DFT results

With HSE, we obtain for HfAg (P21/m, no. 11) a unit-cell volume (4 atoms) of 80.28 Å³. Calculations on BaBeHBr3 (P21/c, no. 14) with HSE06+D3 yield a unit-cell volume of 630.0 Å³, a number of formula units Z of 4 and a volume per atom of 26.25 Å³. With HSE, we obtain for KTlCl4 (I41/a, no. 88) a unit-cell volume (Z = 4) of 774.2 Å³ and a volume per atom of 32.26 Å³. With r²SCAN, we obtain for Pd5Se2 (C2/c, no. 15) a unit-cell volume (Z = 4) of 459.8 Å³. Calculations on Na2Pd3Se4 (Fmmm) with r²SCAN yield a unit-cell volume of 827.2 Å³ and a number of atoms in the cell of 36. Calculations on Ti2MnIr2PdAl2 (P-4m2, no. 115) with r²SCAN yield a unit-cell volume (8 atoms) of 111.0 Å³. Calculations on Mg6PdO8 (Fm-3m, no. 225) with HSE yield a unit-cell volume (Z = 4) of 597.6 Å³. With PET-MAD-S 1.6 (machine-learned potential), we obtain for InGa3P2Sb2 (R3m, no. 160) a unit-cell volume (hexagonal axes) of 621.2 Å³ and a number of formula units Z of 3. With r²SCAN, we obtain for La4AlTe3 (I4/mmm, no. 139) a unit-cell volume of 546.7 Å³ and a number of atoms in the cell of 16. Calculations on C15 ErPt2 with r2SCAN+D3 yield a unit-cell volume (24 atoms) of 432.7 Å³. Calculations on selenium disulphide (SeS2) (C2, no. 5) with r²SCAN yield a unit-cell volume of 168.4 Å³ and a number of atoms in the cell of 6. Calculations on Ga3Sb2As (Imm2, no. 44) with PBE+D3(BJ) yield a unit-cell volume of 321.8 Å³ and a number of formula units Z of 2.